DFT results

Within r2SCAN with HSE06 band edges, a Cu$_{\mathrm{i}}$ center in Cu$_3$PS$_4$ [Pmn2$_1$] (remark: further charges may be stable) is found to have an emission width at 300 K (hole capture at charge -1) of 0.30 eV.

Within r2SCAN+rVV10 with HSE06 band edges, P on S's site in SnS2 [R-3m] (site 6c at 0 0 0.25) (remark: further charges may be stable) is found to have an emission width at 300 K (hole capture at charge -1) of 0.34 eV.

Within r2SCAN+rVV10 with HSE06 band edges, Se vacancy in Mg4CdSe5 [P3m1] (site 1a at 0 0 0.72) is found to have an emission width at 300 K (hole capture at charge +1) of 0.39 eV.

A Ca$_{\mathrm{Ge}}$ center in CaGeO$_3$ [I4$_1$/a] (crystallographic site 4b, atomic coordinates (0, 0.25, 0.62)) was studied in r2SCAN with HSE06 band edges (remark: further charges may be stable), where its emission width at 300 K (electron capture at charge -1) equals 0.75 eV.

Within r2SCAN with HSE06 band edges, a V$_{\mathrm{O}}$ center in ZrPtBa$_2$O$_6$ [Fm$\bar{3}$m] (remark: further charges may be stable) is found to have an emission width at 300 K (electron capture at charge +1) of 0.57 eV.

A Si$_{\mathrm{Cu}}$ center in stannite HgCu$_2$SiTe$_4$ [I$\bar{4}$2m] was studied in r2SCAN+rVV10 with HSE06 band edges, where its emission width at 300 K (electron capture at charge +3) equals 0.27 eV.

Cl on O's site in SrWO4 [P4/nbm] was studied in r2SCAN with HSE06 band edges (remark: further charges may be stable), where its emission width at 300 K (hole capture at charge 0) equals 0.59 eV.

Within r2SCAN with HSE06 band edges, a V$_{\mathrm{O}}$ center in ZnTiB$_2$O$_6$ [P2$_1$/c] (Wyckoff 4e, x = 0.06, y = 0.67, z = 0.9) (remark: further charges may be stable) is found to have an emission width at 300 K (hole capture at charge +1) of 0.57 eV.

A Sc$_{\mathrm{Sr}}$ center in ScSr$_3$P$_3$ [P2$_1$/c] (Wyckoff 4e, x = 0.31, y = 0.74, z = 0.79) was studied in r2SCAN+rVV10 with HSE06 band edges (remark: further charges may be stable), where its emission width at 300 K (hole capture at charge 0) equals 0.27 eV.

Within r2SCAN+rVV10 with HSE06 band edges, a V$_{\mathrm{As}}$ center in MgBa$_2$As$_2$ [Cmc2$_1$] (Wyckoff site 4a, x = 0, y = 0.44, z = 0.8) is found to have an emission width at 300 K (electron capture at charge +2) of 0.26 eV.

A N$_{\mathrm{O}}$ center in Na$_2$KP$_3$O$_9$ [P$\bar{1}$] (atomic position 2i: 0.15, 0.87, 0.35) was studied in r2SCAN with HSE06 band edges, where its emission width at 300 K (electron capture at charge 0) equals 0.84 eV.

A Zn$_{\mathrm{S}}$ center in 10H-ZnS (Wyckoff site 2a, x = 0, y = 0, z = 0.28) was studied in r2SCAN with HSE06 band edges, where its emission width at 300 K (hole capture at charge +1) equals 0.42 eV.

A F$_{\mathrm{O}}$ center in kotoite (Mg$_3$B$_2$O$_6$) (Wyckoff site 8h, x = 0.2, y = 0.7, z = 0.36) was studied in r2SCAN with HSE06 band edges, where its emission width at 300 K (hole capture at charge -1) equals 1.08 eV.

A Sn$_{\mathrm{Ca}}$ center in SnCa$_2$O$_4$ [Pbam] was studied in r2SCAN with HSE06 band edges (remark: further charges may be stable), where its emission width at 300 K (hole capture at charge 0) equals 0.63 eV.

Within r2SCAN with HSE06 band edges, O vacancy in Sr2CaWO6 [P21/c] (site 4e at 0.27 0.73 0.45) (remark: further charges may be stable) is found to have an emission width at 300 K (hole capture at charge +1) of 0.69 eV.

Within r2SCAN with HSE06 band edges, a Mg$_{\mathrm{i}}$ center in WMg$_3$O$_6$ [R$\bar{3}$] (remark: further charges may be stable) is found to have an emission width at 300 K (hole capture at charge +1) of 0.71 eV.

Within r2SCAN with HSE06 band edges, a Ti$_{\mathrm{Ta}}$ center in Ta$_2$Ca$_2$O$_7$ [C2/m] (remark: further charges may be stable) is found to have an emission width at 300 K (electron capture at charge 0) of 0.66 eV.

Within r2SCAN with HSE06 band edges, a V$_{\mathrm{Se}}$ center in CuBSe$_2$ [Pna2$_1$] (Wyckoff site 4a, x = 0.11, y = 0.14, z = 0.61) (remark: further charges may be stable) is found to have an emission width at 300 K (electron capture at charge 0) of 0.25 eV.

A Ni$_{\mathrm{In}}$ center in ordered In$_{0.125}$Al$_{0.875}$N [Cm] was studied in r2SCAN with HSE06 band edges, where its emission width at 300 K (hole capture at charge -1) equals 0.50 eV.

Within r2SCAN with HSE06 band edges, a Li$_{\mathrm{Ca}}$ center in double perovskite WCa$_3$O$_6$ (Wyckoff site 2a, x = 0, y = 0, z = 0) (remark: further charges may be stable) is found to have an emission width at 300 K (electron capture at charge 0) of 0.72 eV.

A Ga$_{\mathrm{Nb}}$ center in NbGaO$_4$ [C2/m] was studied in r2SCAN with HSE06 band edges, where its emission width at 300 K (electron capture at charge -1) equals 0.69 eV.

Within r2SCAN with HSE06 band edges, N on O's site in BaMgO2 [P4/nmm] (site 2c at 0.25 0.25 0.66) is found to have an emission width at 300 K (hole capture at charge -1) of 0.52 eV.

C on N's site in ScWN3 [P21/m] (site 2e at 0.63 0.25 0.11) was studied in r2SCAN with HSE06 band edges (remark: further charges may be stable), where its emission width at 300 K (electron capture at charge 0) equals 0.40 eV.

A Cr$_{\mathrm{Mg}}$ center in calcium titanate-type Al$_2$MgO$_4$ was studied in r2SCAN with HSE06 band edges, where its emission width at 300 K (hole capture at charge 0) equals 0.80 eV.

A F$_{\mathrm{Se}}$ center in ordered MgTe$_{0.5}$Se$_{0.5}$ [P3m1] was studied in r2SCAN+rVV10 with HSE06 band edges, where its emission width at 300 K (hole capture at charge 0) equals 0.64 eV.

A Co$_{\mathrm{Zr}}$ center in t-ZrO$_2$ was studied in DD-RSH-CAM (remark: further charges may be stable), where its emission width at 300 K (electron capture at charge -1) equals 0.77 eV.

A N$_{\mathrm{O}}$ center in X1-Y$_2$SiO$_5$ (Wyckoff 4e, x = 0.29, y = 0.07, z = 0.34) was studied in r2SCAN with HSE06 band edges, where its emission width at 300 K (electron capture at charge 0) equals 0.76 eV.

Si vacancy in InSiSe3 [P-31m] was studied in r2SCAN+rVV10 with HSE06 band edges (remark: further charges may be stable), where its emission width at 300 K (hole capture at charge 0) equals 0.34 eV.

S vacancy in RbSbS2 [P-1] (site 2i at 0.33 0.98 0.37) was studied in r2SCAN+rVV10 with HSE06 band edges (remark: further charges may be stable), where its emission width at 300 K (electron capture at charge +1) equals 0.43 eV.

A V$_{\mathrm{Sr}}$ center in MgSrB$_2$O$_5$ [P2$_1$/c] was studied in r2SCAN with HSE06 band edges (remark: further charges may be stable), where its emission width at 300 K (electron capture at charge -1) equals 0.85 eV.

A V$_{\mathrm{Al}}$ center in ordered In$_{0.25}$Al$_{0.75}$Sb [P$\bar{4}$3m] was studied in r2SCAN+rVV10 with HSE06 band edges (remark: further charges may be stable), where its emission width at 300 K (electron capture at charge -1) equals 0.19 eV.

Within r2SCAN with HSE06 band edges, a F$_{\mathrm{Te}}$ center in Li$_8$N$_2$Te [I4$_1$md] is found to have an emission width at 300 K (hole capture at charge 0) of 0.45 eV.